Calculated properties

compound; symmetry; system; functional; result
Ca2CdBiSb; #36; -; r2SCAN+rVV10 shifted to the HSE06 gap; "refractive index at 589 nm (along a) 4.54; refractive index at 589 nm (along b) 4.68; refractive index at 589 nm (along c) 4.23"
SrCa3Pt; Pmn21; -; r2SCAN+rVV10; "nearest neighbours (Ca–Pt) 2.77 Å; nearest neighbours (Sr–Pt) 2.95 Å"
BaAs2O6; #15; O vacancy, Wyckoff site 8f, x = 0.18, y = 0.38, z = 0.04; DD-RSH-CAM; "transition level above valence band (+2/0) 3.86 eV; transition level below conduction band (+2/0) 3.30 eV"
Sc8Co2Ru; C2/m; -; r2SCAN; "permittivity at 633 nm (ε1) 7.1; permittivity at 633 nm (ε2) 19"